Calculated properties

Calculations on Mg5Ni6Sn in No. 65 with r²SCAN yield a magnetic moment of 0.13 μB per atom. Calculations on Eu6O12Re in No. 148 with r²SCAN yield a formation energy of -2.95 eV per atom. With r²SCAN, we obtain for AcCuPuO6 in C2 an E_hull of 58 meV/atom, an energy of cohesion of 5.48 eV per atom, a crystal density of 7.77 g cm⁻³ and a ΔH_f (incl. SOC) of -2.473 eV per atom. Calculations on Hf0.6Si0.21Al0.19O1.91 glass with r²SCAN with HSE06's shift (remark: a learned potential made the glass) yield a calculated Tauc bandgap E_g of 5.751 eV and an index of refraction at 633 nm of 1.892. With TASK, we obtain for Ag2BeS4Ti in No. 121 (uniaxial [100] strain of -3%) (remark: doubtful: the differences between the cells may be largely numerical noise or rounding) a calculated E_g (direct) of 1.656 eV. Calculations on MgAl4Sb5 in I-4 with r²SCAN yield a crystal density of 4.06 g cm⁻³, an energy relative to the most stable decomposition products of 80 meV/atom, an energy of cohesion of 3.10 eV per atom and a DOS(E_F) of 0.41 per eV per atom. Calculations on CuGeTm in No. 194 with r²SCAN (remark: metallic, and in good metals electrons carry most of the heat) yield a Pugh's ratio B/G of 1.61, a longitudinal acoustic velocity of 4.47 km/s, a transverse wave speed c_T of 2.61 km/s, a Debye velocity of 2.89 km/s, a Debye temperature (Θ_D) of 327 K and a κ_L,min of 0.78 W m⁻¹ K⁻¹. With r²SCAN, we obtain for Ag2La3Ni7 in No. 166 a reflectance at a wavelength of 450 nm of 53 %, a reflectance at a wavelength of 550 nm of 55 %, a reflectance at a wavelength of 633 nm of 58 % and a reflectance at a wavelength of 650 nm of 59 %.